{"compound": "Ca2ZnAsN", "space_group": "P2_1/m", "system": "p-type carriers", "method": "HSE06 + spin-orbit coupling", "highest power factor over relaxation time (300 K) [×10¹⁰ W/(m K² s)]": 6.1, "highest power factor over relaxation time (600 K) [×10¹⁰ W/(m K² s)]": 20, "highest power factor over relaxation time (900 K) [×10¹⁰ W/(m K² s)]": 35}
{"compound": "CsCuScF6", "space_group": "Imma", "method": "r2SCAN shifted to the HSE06 gap", "refractive index at 589 nm (along a)": 1.50, "refractive index at 589 nm (along b)": 1.44, "refractive index at 589 nm (along c)": 1.46}
{"compound": "Sc2GeS4(001)", "space_group": "Pnma", "system": "S-terminated, with Ge beneath, from the bulk band edges", "method": "DFT-HSE06", "surface electron affinity [eV]": 4.23}
{"compound": "PbTiOF4", "space_group": "Pbcm", "method": "r2SCAN+rVV10", "energy above hull [meV/atom]": 0.0, "cohesive energy [eV/atom]": 5.27, "density [g/cm³]": 6.31, "formation energy with spin-orbit coupling [eV/atom]": -3.155}
{"compound": "amorphous Ti30Ge3.3O66.7", "method": "r2SCAN+rVV10", "remark": "a learned potential made the glass", "density [g/cm³]": 4.02}
{"compound": "Tl3Mn2VSe6", "space_group": "C2/m", "method": "DFT-r2SCAN", "sizes of spin moments (with spin-orbit coupling, Mn) [μB]": 4.05, "sizes of spin moments (with spin-orbit coupling, V) [μB]": 2.03, "net spin moment (with spin-orbit coupling) [μB per formula unit]": 10.18}
{"compound": "La6P2Se3S(100)", "space_group": "C2/m", "system": "La2PSe-terminated, with La2PSe beneath", "method": "r2SCAN+rVV10", "work function [eV]": 2.67}
{"compound": "Ga2Se2S", "space_group": "Cc", "method": "DFT-r2SCAN", "mean on site force constant (Ga) [N/m]": 165, "mean on site force constant (Se) [N/m]": 135, "mean on site force constant (S) [N/m]": 145}
{"compound": "cubic InP(110) on top of rhombohedral BaSnF6(01-12)", "method": "r2SCAN+rVV10", "work of separation [J/m²]": 0.70, "shortest distance across [Å]": 2.09, "interface dipole [eV]": -0.53}
{"compound": "Al2O3 covered by AlFe", "method": "DFT-r2SCAN", "remark": "a learned potential made the glass; this method failed a lab check: effective work function on HfO₂", "effective work function [eV]": 3.638}
{"compound": "Na2MnSiO4", "space_group": "Pc", "method": "r2SCAN+U", "bulk modulus [GPa]": 79}
{"compound": "InGaSe2", "space_group": "P3m1", "method": "rev-vdW-DF2", "lattice constant a [Å]": 3.917, "lattice constant c [Å]": 16.43}